According to DD-RSH-CAM, V_S in SrBiS2F in #129 (Wyckoff site 2c, atomic coordinates 0.25, 0.25, 0.81) (remark: further charges may be stable; By its imaginary polar vibration the perfect crystal would distort at 0 K, and these numbers are for the undistorted form) has a (2+/+) CTL above the VBM of 1.17 eV, a (2+/+) CTL below the CBM of 0.00 eV, a (+/0) CTL above the VBM of 1.17 eV and a (+/0) CTL below the CBM of 0.00 eV.

At the r2SCAN level, Rh5Be6Zn in #71 shows a plasma frequency of 5.00 eV, a vF,rms of 6.63 ×10⁵ m/s, a ρλ of 14.1 ×10⁻¹⁶ Ω m², an ωp,min of 4.54 eV, a highest plasma frequency ωp in any direction of 5.77 eV and a ρλ product along the best axis of 11.9 ×10⁻¹⁶ Ω m².

At the PBEsol level, ordered Mg0.5Zn0.5O in #15 shows a ⟨dNN⟩ (Zn site, 2-fold coordination) of 1.826 Å.

According to r2SCAN, SrAgIn3 in #107 has a strontium electric field gradient (Vzz) of 2.89 ×10²¹ V/m², an EFG asymmetry parameter η at the Sr site of 0.00, an unsigned quadrupole coupling constant (QCC) of Sr of 21.3 MHz, a Sr NQR frequency ν_NQR (highest line) of 3.55 MHz, a silver electric field gradient (Vzz) of -3.91 ×10²¹ V/m² and an EFG asymmetry parameter η at the Ag site of 0.00.

According to HSE06, CrIrO4 in #109 has a calculated min. direct gap of 0.89 eV.

At the r2SCAN level, Zr10In3Bi3 in #189 shows a density of states at the Fermi energy including spin-orbit interaction of 0.55 per eV per atom.

At the r2SCAN with HSE06 band edges level, O_i in Ca3MgO4 in #65 (remark: further charges may be stable) shows a (+/0) CTL above the VBM of 0.17 eV, a (+/0) CTL below the CBM of 5.44 eV, a (0/2-) CTL above the VBM of 3.40 eV and a (0/2-) CTL below the CBM of 2.22 eV.

According to r2SCAN, W2Be17 in #166 has an ε1 at 633 nm of 0.57 and an imaginary dielectric function ε2(633 nm) of 16.

At the r2SCAN+rVV10 level, Ba2Cu2USe5 in C2/m shows a barium electric field gradient (Vzz) of 5.38 ×10²¹ V/m², an EFG asymmetry parameter η at the Ba site of 0.67, an unsigned quadrupole coupling constant (QCC) of Ba of 30.7 MHz, a Ba NQR frequency ν_NQR (highest line) of 16.5 MHz, a copper electric field gradient (Vzz) of 1.82 ×10²¹ V/m² and an EFG asymmetry parameter η at the Cu site of 0.24.

According to r2SCAN+rVV10, Ba2La4Sb3O2 in #139 has a N(EF) of 0.35 per eV per atom.

At the r2SCAN + SOC level, cubic ZnSe shows a 900 K conductivity-to-relaxation-time ratio (undoped) of 9.5e-05 ×10¹⁸ per Ω m s.

At the rVV10 level, BaOCl in #12 shows a G_VRH of 14.04 GPa, a Young's modulus (Voigt–Reuss–Hill average) of 37.39 GPa and an isotropic Poisson ratio (VRH) of 0.331.

At the r2SCAN level, SrBiCuOSe2 in P21/m shows a ∂Eg/∂p of 33.2 meV/GPa, a calculated band-gap deformation potential dE_g/d ln V of -1.68 eV, a calculated change in the smallest direct energy gap per unit volumetric strain of -1.69 eV and a bulk modulus of elasticity of 50.5 GPa.

According to r2SCAN+rVV10, Sb-121 Moessbauer spectrometry of Ca2HgSb in #38 has a δ(Sb) relative to InSb of 1.11 mm/s, a signed quadrupole coupling constant (QCC) of Sb of 5.70 mm/s, an antimony electric field gradient (Vzz) of -13.0 ×10²¹ V/m² and an EFG asymmetry parameter η at the Sb site of 0.04.

At the r2SCAN level, Ti3Cu4In in #123 shows a width of the hyperbolic region of 0.00 eV and an interband ε2 averaged over 800–2500 nm of 32.

At the HSE06 + SOC level, electrons as charge carriers in MgSb2Te4 in #166 shows a Seebeck coefficient at 900 K and a carrier concentration of 1e+18 cm⁻³ of -275 uV/K, a Seebeck coefficient at 900 K and a carrier concentration of 1e+19 cm⁻³ of -395 uV/K, a Seebeck coefficient at 900 K and a carrier concentration of 1e+20 cm⁻³ of -258 uV/K and a Seebeck coefficient at 900 K and a carrier concentration of 1e+21 cm⁻³ of -123 uV/K.

At the r2SCAN + SOC level, Cs2LiLaAt6 in #225 shows an energy separation of the spin-split valence bands of 0.00 meV, a spin-splitting coefficient αVB of 0.00 eV Å, a CB spin splitting of 0.00 meV and a linear spin-splitting coefficient of the conduction band of 0.00 eV Å.

According to r2SCAN+U, NaCrO(PO4) in #15 has a Cr atomic magnetic moment μ(Cr) of 1.77 μ_B.

According to r2SCAN, BaV3NS4 in Pmmn has a calculated density of 4.23 g/cm3, a decomposition energy ΔEd (compound minus competing phases) of 67 meV per atom and a cohesive energy of 5.11 eV/atom.

According to rVV10, Br_S in AsS in #12 (substituted fraction x = 1/24) has a unit-cell parameter a of 13.00 Å, a b-axis length of 3.507 Å, a lattice parameter c of 4.366 Å, an average distance from the dopant site to its 2 nearest neighbors of 2.711 Å and a volume change per atom of 1.377 %.

According to r2SCAN with HSE06 band edges, Al_Mg in dolomite (CaMg(CO3)2) has a N_unpaired (q = +1) of 0.00, a N_unpaired (q = -1) of 0.00, a N_unpaired (q = -2) of 1 and a N_unpaired (q = -3) of 0.00.

According to r2SCAN, Ta2GeB in P63/mmc has a ρ × λ (worst axis) of 18.7 ×10⁻¹⁶ Ω m².

At the r2SCAN+rVV10 level, PrAuTe2 in #57 (remark: 4f moments left out) shows a net magnetic moment μ of 0.0 Bohr magnetons per atom.

At the r2SCAN+rVV10 level, BiAsSe in #62 (temperature: 300 K) shows a phonon frequency below which 50% of the heat is carried for a grain size of 100 nm of 55 cm^-1 and a phonon frequency below which 90% of the heat is carried for a grain size of 100 nm of 207 cm^-1.